First-principles data

At the r2SCAN+rVV10 level, Ra2CaTe3 (space group P-3m1) shows a mean Bader basin volume (Ra) of 33.9 Å³, a mean Bader basin volume (Ca) of 15.9 Å³ and a mean Bader basin volume (Te) of 55.2 Å³.
According to r2SCAN+rVV10, rhombohedral Br2CY2 (space group R-3m, No. 166) has a mean on site force constant (Y) of 160 N/m, a mean on site force constant (C) of 123 N/m and a mean on site force constant (Br) of 76 N/m.
According to r2SCAN+rVV10 with HSE06 band edges, a substitutional lanthanum impurity at the calcium site in cubic AsCa3Cl3 (space group Pm-3m, No. 221) (optimal growth conditions for forming the defect) (remark: further charges may be stable) has a formation energy with Fermi level in mid gap of 0.32 eV.
According to DFT-r2SCAN, hexagonal AlMnPt(0001) surface (space group P63/mmc, No. 194) has a surface energy of 1.4 J/m2.
At the DFT-r2SCAN level, tetragonal Ni2P2Sr(101) surface (space group I4/mmm, No. 139) (outermost layer P, subsurface Ni) shows a surface energy of 0.9 J/m2.
According to r2SCAN+rVV10, orthorhombic La4PtTe3 (space group Cmmm, No. 65) has an interband ε2 (0.5 eV) of 35, an interband ε2 (0.75 eV) of 21, an interband ε2 (1 eV) of 10, an interband ε2 (1.25 eV) of 7.7, an interband ε2 (1.5 eV) of 7.9 and an interband ε2 (2 eV) of 3.8.
According to r2SCAN+rVV10, monoclinic PaS6ScSr2 (space group P21/c, No. 14) has a field gradient Vzz (Sr) of -3.19 ×10²¹ V/m², a field gradient's asymmetry (Sr) of 0.26, a quadrupole coupling size (Sr) of 23.6 MHz, a highest NQR line (Sr) of 3.91 MHz, a field gradient Vzz (Sc) of 0.88 ×10²¹ V/m² and a field gradient's asymmetry (Sc) of 0.22.
According to DFT-r2SCAN, monoclinic Ba2PPt6Sn (space group C2/m, No. 12) has a permittivity at 633 nm (ε1) of 0.83 and a permittivity at 633 nm (ε2) of 19.
According to DFT-HSE06, trigonal O14Rb3V5 (space group P31m, No. 157) has a calculated least direct gap of 3.58 eV and a calculated band gap with spin-orbit coupling of 3.48 eV.
At the DFT-r2SCAN level, cubic HoPd3S4 (space group Pm-3n, No. 223) shows a permittivity at 633 nm (ε1) of 13 and a permittivity at 633 nm (ε2) of 14.
According to r2SCAN+rVV10, the AcOBr(001) (P4/nmm)/CdSnP2(100) (I-42d) interface has a work of separation of 0.287 J/m², a shortest distance across of 3.21 Å and an interface dipole of 0.132 eV.
According to r2SCAN+U, orthorhombic BaO15V10(210) surface (space group Cmce, No. 64) has an adsorption energy of H on an anion of -0.06 eV.
At the DFT-HSE06 level, orthorhombic LaNiO4Sr (space group Cmcm, No. 63) shows a calculated gap of one spin of 3.52 eV.
According to r2SCAN + spin-orbit coupling, orthorhombic Mn5SiV6 (space group Immm, No. 71) has a magnetic anisotropy constant of 0.034 MJ/m³, a magnetic anisotropy energy of 0.0031 meV per magnetic atom and a spin magnetisation of 0.05 T.
At the DFT-r2SCAN level, La2IrB10 (space group Pbam) shows an interband ε2 (0.5 eV) of 12, an interband ε2 (0.75 eV) of 8.2, an interband ε2 (1 eV) of 8.8, an interband ε2 (1.25 eV) of 10, an interband ε2 (1.5 eV) of 12 and an interband ε2 (2 eV) of 11.
According to DFT-r2SCAN, rhombohedral CdMg2Te4Zn(11-20) surface (space group R3m, No. 160) (11.2-Å-thick slab) has a surface electron affinity of 3.3 eV.
According to r2SCAN+rVV10 shifted to the HSE06 gap, half-Heusler BiCePt has a refractive index at long wavelengths of 5.92, an electronic permittivity of 35.0, a refractive index at 589 nm of 3.35, an onset of direct absorption at 1 per μm of 0.21 eV, a calculated onset above band gap of 0.16 eV and an onset of direct absorption at 10 per μm of 0.79 eV.
According to DFT-r2SCAN, orthorhombic PtSeY2 (space group Cmcm, No. 63) has a formation energy of -1.7 eV/atom.
At the PBE0 level, the lanthanum–phosphorus complex (La_Zr–P_Si) in zircon-type ZrSiO4 shows a binding energy (positive if they attract) (La_Zr(0) + P_Si(+1) → La_Zr–P_Si(+1)) of 0.27 eV, a binding energy (positive if they attract) (La_Zr(-1) + P_Si(+1) → La_Zr–P_Si(0)) of 0.49 eV and a binding energy (positive if they attract) (La_Zr(-1) + P_Si(-1) → La_Zr–P_Si(-2)) of 0.10 eV.
At the DFT-HSE06 level, triclinic C13H14O4 (space group P-1, No. 2) shows a calculated least direct gap of 5.93 eV and a calculated band gap with spin-orbit coupling of 5.89 eV.
According to DFT-PBEsol, MoMn3Ge2C2 (space group P3m1) has an elastic constant C13 of 164.2 GPa, an elastic constant C33 of 318.2 GPa, an elastic constant C44 of 110.8 GPa, a largest spin moment on one atom of 1.684 μB, a Poisson's ratio (Hill average) of 0.307 and a longitudinal speed of sound in a polycrystal of 6.413 km/s.
At the DFT-PBEsol level, tetragonal CrPt4 (space group I4/m, No. 87) (remark: not the ground state; without LO-TO splitting) shows a highest zone-center phonon of 194 cm-1.
At the revTPSS level, Rb2CuCl4 (space group Cmce) shows a spin moment of Cu of 0.56 μB.
According to r2SCAN+rVV10, monoclinic HfS4Te (space group P2/m, No. 10) has an energy above hull of 72 meV/atom, a cohesive energy of 4.44 eV/atom, a density of 5.08 g/cm³ and a formation energy with spin-orbit coupling of -0.848 eV/atom.
According to r2SCAN+U, CaMn3O(PO4)3 (space group P21/m) (at 600 K) has a cubic forces at classical thermal displacements percent of harmonic of 19, a four phonon percent of heat carrying phonons scattering of 26 and a tunnelling percent of conductivity of 60.
At the r2SCAN and r2SCAN+rVV10 level, monoclinic CuInMgTe3 (space group Cm, No. 8) (remark: signs depend on the cell's orientation) shows an electrons' part of the Pockels coefficient (r23) of -5.18 pm/V, an electrons' part of the Pockels coefficient (r42) of -5.01 pm/V, an electrons' part of the Pockels coefficient (r11) of -4.72 pm/V, an electrons' part of the Pockels coefficient (r21) of 4.39 pm/V, an electrons' part of the Pockels coefficient (r62) of 4.33 pm/V and an electrons' part of the Pockels coefficient (r31) of 2.97 pm/V.
According to DFT-r2SCAN, MgGa2Al2 (space group I4/mmm) has a field gradient's asymmetry (Al) of 0.00, a quadrupole coupling size (Al) of 1.14 MHz and a highest NQR line (Al) of 0.343 MHz.
At the DFT-r2SCAN level, orthorhombic Ag6Al5Ti (space group Cmmm, No. 65) shows a volume of 16 Å³/atom.
According to r2SCAN+U, triclinic CoGe2MgO6 (space group P-1, No. 2) (temperature: 600 K) has a frequency below which heat is carried in 100 nm grains (50%) of 89 cm-1 and a frequency below which heat is carried in 100 nm grains (90%) of 236 cm-1.
According to DFT-r2SCAN, tetragonal Bi2Ti5Zn (space group I4/mcm, No. 140) has an elastic constant (C11) of 191 GPa, an elastic constant (C12) of 73.4 GPa, an elastic constant (C13) of 52.3 GPa, an elastic constant (C33) of 180 GPa, an elastic constant (C44) of 54.4 GPa and an elastic constant (C66) of 67.9 GPa.
According to DFT-r2SCAN, rhombohedral Ba3GeO5 (space group R3m, No. 160) has a gap slope with pressure of 7.3 meV/GPa, a calculated gap slope with log volume of -0.54 eV, a calculated least direct gap slope with log volume of -0.54 eV and a hydrostatic bulk modulus of 73.3 GPa.
According to MACE-MPA-0 (machine-learned potential), Y2NiZn (space group P21/m) (-0.8% uniaxial strain along [001]) has an energy relative to the unstrained cell of 0.121 meV/atom and a uniaxial stress, positive in tension of -0.220 GPa.